Calculated properties

r2SCAN meta-GGA run on Sn4Ga3AuBa2 (space group P-4m2, No. 115) finished: width of hyperbolic range = 0.20 eV, mean interband ε2 from 800 to 2500 nm = 27
r2SCAN meta-GGA run on Ni5MgSc4 (space group P4/mmm, No. 123) finished: width of hyperbolic range = 0.00 eV, mean interband ε2 from 800 to 2500 nm = 19
r2SCAN meta-GGA run on InAu3La2Ge4 (space group P-4m2, No. 115) finished: width of hyperbolic range = 0.00 eV, mean interband ε2 from 800 to 2500 nm = 39
r2SCAN meta-GGA run on Ga2PdRh3 (space group Pmc21, No. 26) finished: width of hyperbolic range = 0.00 eV, mean interband ε2 from 800 to 2500 nm = 58